tetragonal TiLiCl4 (I-4m2)
functional: r²SCAN+rVV10
volume: 21 Å^3/atom

monoclinic Ca2BN (C2/m)
functional: r²SCAN+rVV10
calculated E_gap: 0.0 eV

rorisite (CaFCl)
functional: DFT-PBEsol
lowest Γ-point phonon frequency excluding acoustic modes (imaginary reported as negative): 139.9 1/cm
average κL at room temperature: 3.251 W/m-K
κL perpendicular to c at room temperature: 3.911 W/m-K
lattice thermal conductivity κL along c at room temperature: 1.930 W/m-K
directionally averaged lattice thermal conductivity at room temperature without isotope scattering: 3.284 W/m-K

cubic AgLiPo (F-43m)
functional: r²SCAN+rVV10
elastic shear modulus: 11 GPa
elastic modulus (E): 31 GPa

cubic yttrium phosphide (Fm-3m)
functional: AM05
DOS within ~0.2 eV of EF: 0.116 states/eV per atom

ThAl2C2 (P-3m1)
functional: r²SCAN, for the best-conducting or the mean polarisation
ħω_p of the lowest plasmon (most conductive polarisation or polarisation average): 1.77 eV

tetragonal LaSrAsTe (P4/mmm)
functional: r²SCAN+rVV10
ρ: 5.43 g/cc
atomization energy per atom: 4.75 eV/atom

tetragonal Hg2Li3CsS4 (I-4m2)
functional: G0W0 with spin-orbit coupling
calculated E_gap: 2.7 eV